Simulation summary

YbMgCu₄ in F4̄3m, no. 216 | r²SCAN | volume of the unit cell (24 atoms) 363.8 Å³ | volume per atom 15.16 Å³
V3Si4As2 in C222 | PET-OMat-S (machine-learned potential) | unit cell volume (Z = 2) 242.8 Å³ | volume per atom 13.49 Å³
Mg4Nb2O9 in P63/m | MACE-MPA-0+D3(BJ) (machine-learned potential) | unit cell volume 338.3 Å³ | number of formula units Z 2
GaTaO4 in Pnc2 | r2SCANh | volume of the unit cell 126.6 Å³ | number of formula units Z 2